Simulation summary

Au2BaF8 [I422] by r2SCAN → phonon cutoff frequency 635 cm^-1, highest LO phonon frequency at Γ 635 cm^-1, average phonon frequency ⟨ω⟩ 251 cm^-1, Debye temperature ΘD based on the mean phonon frequency ⟨ω⟩ 482 K, maximum phonon gap width Δω_max 275 cm^-1, vibrational energy at 0 K 46.7 meV per atom
potassium arsenite [Pbcm] by r2SCAN → phonon cutoff frequency 860 cm^-1, highest LO phonon frequency at Γ 860 cm^-1, average phonon frequency ⟨ω⟩ 290 cm^-1, Debye temperature ΘD based on the mean phonon frequency ⟨ω⟩ 556 K, maximum phonon gap width Δω_max 109 cm^-1, vibrational energy at 0 K 53.9 meV per atom
CuAl2-type iron digermanide by r2SCAN → phonon cutoff frequency 300 cm^-1, average phonon frequency ⟨ω⟩ 175 cm^-1, Debye temperature ΘD based on the mean phonon frequency ⟨ω⟩ 335 K, maximum phonon gap width Δω_max 0 cm^-1, vibrational energy at 0 K 32.5 meV per atom, isochoric specific heat capacity (298 K) 0.349 kJ/(kg K)
Bi2InS4Cl [C2/m] by r²SCAN+rVV10 → phonon cutoff frequency 306 cm^-1, average phonon frequency ⟨ω⟩ 165 cm^-1, Debye temperature ΘD based on the mean phonon frequency ⟨ω⟩ 317 K, maximum phonon gap width Δω_max 0 cm^-1, vibrational energy at 0 K 30.7 meV per atom, isochoric specific heat capacity (298 K) 0.268 kJ/(kg K)
Hf2S [P63/mmc] by r2SCAN → phonon cutoff frequency 338 cm^-1, average phonon frequency ⟨ω⟩ 180 cm^-1, Debye temperature ΘD based on the mean phonon frequency ⟨ω⟩ 345 K, maximum phonon gap width Δω_max 90 cm^-1, vibrational energy at 0 K 33.4 meV per atom, isochoric specific heat capacity (298 K) 0.178 kJ/(kg K)
VBaOF4 [Fdd2] by r²SCAN+U → phonon cutoff frequency 1033 cm^-1, highest LO phonon frequency at Γ 1033 cm^-1, average phonon frequency ⟨ω⟩ 287 cm^-1, Debye temperature ΘD based on the mean phonon frequency ⟨ω⟩ 551 K, maximum phonon gap width Δω_max 382 cm^-1, vibrational energy at 0 K 53.4 meV per atom